Simulation summary

With r²SCAN+rVV10, we obtain for Bi3O3SCl (space group P4/nmm) a net spin moment of 0.0 μB/atom.
With r²SCAN+rVV10, we obtain for Ag1 I4 Sb1 (space group Cmcm) a net spin moment of 0.0 μB/atom.
With PBEsol, we obtain for Cr3 Ga1 H1 (space group Pm-3m) a net spin moment of 0.1 μB/atom.
With r²SCAN, we obtain for stannite CZGeSe (space group I-42m) a net spin moment of 0.0 μB/atom.
Calculations on sodalite-type Li4Ga3Si3O12Cl with r²SCAN+rVV10 yield a net spin moment of 0.0 μB/atom.
With r²SCAN+rVV10, we obtain for manganese nickel nitride (space group P4/nmm) a net spin moment of 0.0 μB/atom.
Calculations on O1 Rb6 Te2 (space group P-31m) with r²SCAN+rVV10 yield a net spin moment of 0.0 μB/atom.
Calculations on S2 Se1 Sn3 (space group P2_1/m) with vdW-DF-cx yield a net spin moment of 0.0 μB/atom.
Calculations on TiAgNiAl (space group P4mm) with PBEsol (remark: doubtful) yield a net spin moment of 0.1 μB/atom.
Calculations on NaCu2InI6 (space group C2) with r²SCAN+rVV10 yield a net spin moment of 0.0 μB/atom.
Calculations on B4 S4 Si1 (space group I-4) with r²SCAN+rVV10 yield a net spin moment of 0.0 μB/atom.
Calculations on Ba2 Bi1 Cl1 (space group R-3m) with r²SCAN+rVV10 yield a net spin moment of 0.0 μB/atom.
With r²SCAN, we obtain for RbF2 (space group I4/mmm) a net spin moment of 0.0 μB/atom.
With r²SCAN, we obtain for ordered Cs0.6Li0.4YO2 (space group P3m1) a net spin moment of 0.0 μB/atom.
Calculations on Cs3 Fe1 O5 P1 (space group Ama2) with r²SCAN+U yield a net spin moment of 0.0 μB/atom.
With optB86b-vdW, we obtain for Br1 In1 S1 Sn1 (space group Pmn2_1) a net spin moment of 0.0 μB/atom.
With r²SCAN, we obtain for Pd5InSe (space group P4/mmm) a net spin moment of 0.0 μB/atom.
With r²SCAN+U+rVV10, we obtain for SrMoO3 (space group P21/m) a net spin moment of 0.0 μB/atom.
Calculations on CsTlO2 (space group R-3m) with r²SCAN yield a net spin moment of 0.0 μB/atom.
With vdW-DF-cx, we obtain for ordered SiSe0.5S1.5 (space group P222_1) a net spin moment of 0.0 μB/atom.
With r²SCAN, we obtain for Nb3 O9 Pb2 (space group P4/mmm) a net spin moment of 0.0 μB/atom.
With PBEsol, we obtain for Sb1 Se2 (space group P-3m1) a net spin moment of 0.0 μB/atom.
Calculations on Cs2NaVCl6 (space group Fm-3m) with r²SCAN+rVV10 (remark: the magnetic order is undecided) yield a net spin moment of 0.2 μB/atom.
Calculations on Bi2 K4 Zn1 (space group R-3m) with r²SCAN+rVV10 yield a net spin moment of 0.0 μB/atom.
With r²SCAN+rVV10, we obtain for hexagonal InGaO3 a net spin moment of 0.0 μB/atom.
Calculations on Co1 O6 Zn5 (space group P3m1) (+2% biaxial strain parallel to (0001)) with PBEsol yield a net spin moment of 0.3 μB/atom.
Calculations on mercury(II) orthoarsenate (space group P2_1/c) with r²SCAN+rVV10 yield a net spin moment of 0.0 μB/atom.
With r²SCAN, we obtain for zinc hexathiohypodiphosphate (space group C2/m) a net spin moment of 0.0 μB/atom.
Calculations on B2 Na3 O6 Sc1 (space group P312) with r²SCAN yield a net spin moment of 0.0 μB/atom.
With PBE, we obtain for Li2MnMo3O8 (space group P63mc) a net spin moment of 0.4 μB/atom.
With r²SCAN, we obtain for C6 K1 Pt1 Sb2 (space group P3m1) a net spin moment of 0.0 μB/atom.
With r²SCAN, we obtain for In1 Sn2 Yb2 (space group P4bm) a net spin moment of 0.0 μB/atom.